DFT results

We ran r²SCAN+rVV10 on strontium lead chloride (Sr3PbCl8) in I4/mmm and found that its nearest neighbours (Pb–Cl) is 3.01 Å and its nearest neighbours (Sr–Cl) is 3.01 Å.
When the interface of Hg0.3125Cd0.6875S0.0625Te0.9375 with Mg0.4375Cd0.5625Te, pseudomorphic on CdTe(001) is calculated with HSE06 with spin–orbit coupling, the electron barrier from the first layer into the second is 0.887 eV, the hole barrier from the first layer into the second is 0.425 eV, the theoretical first layer's gap is 0.629 eV and the theoretical second layer's gap is 1.941 eV.
When indium chromium oxide (In2CrO6) in I-42m is calculated with GW (G0W0 from r²SCAN), the theoretical band gap is 3.4 eV.
We ran HSE06 with spin–orbit coupling on p-type carriers in yttrium copper indium sulfide (Y2CuInS4) in Cmcm and found that its Seebeck coefficient at 900 K (doping 1e+18 per cm³) is 607 μV/K, its Seebeck coefficient at 900 K (doping 1e+19 per cm³) is 411 μV/K, its Seebeck coefficient at 900 K (doping 1e+20 per cm³) is 227 μV/K and its Seebeck coefficient at 900 K (doping 1e+21 per cm³) is 107 μV/K.